crystal & symmetry & case & functional & remark & result \\
\hline
rutile tin dioxide & P4$_{2}$/mnm, no. 136 & (001)-plane biaxial strain: -4.5% & rigid-ion Morse (force field) & - & energy relative to the unstrained cell 67.01 meV/atom; mean in-plane stress, positive in tension -21.07 GPa \\
orthorhombic MoNbSe$_{4}$ & Pmma, no. 51 & 2D sheet, 4 layers thick & PBE+D3(BJ) & doubtful: the cell may not be fully relaxed & cleavage energy 0.6 J/m² \\